DFT results

## GeHgK$_{2}$Te$_{4}$ in #121, neutral $\mathrm{V_{Te}}$
r2SCAN+rVV10 results
change in net spin moment caused by a single vacancy: 0.00 μB

## Sr3BiN in Pm-3m, neutral Sr vacancy
r2SCAN results
change in net spin moment caused by a single vacancy: 0.00 μB

## Nb$_{2}$O$_{7}$Th in #63, neutral $\mathrm{V_{O}}$
r2SCAN results
change in net spin moment caused by a single vacancy: 0.00 μB

## Cu2B2Se3S in C2, neutral Cu vacancy
r2SCAN results
change in net spin moment caused by a single vacancy: 0.00 μB

## SbScTe$_{3}$ in #160, neutral $\mathrm{V_{Te}}$
r2SCAN+rVV10 results
change in net spin moment caused by a single vacancy: 0.00 μB

## N$_{2}$OTiZn$_{2}$ in #186, neutral $\mathrm{V_{N}}$
r2SCAN results
change in net spin moment caused by a single vacancy: 1 μB

## DyO$_{6}$Sr$_{2}$Ta in #14, neutral $\mathrm{V_{O}}$
r2SCAN results
remark: 4f moments left out
change in net spin moment caused by a single vacancy: 0.00 μB